Simulation summary

formula  space group  method  unit cell volume [Å³]  number of formula units Z
TiAgAl5  Cm  MACE-MPA-0 (machine-learned potential)  232.1  2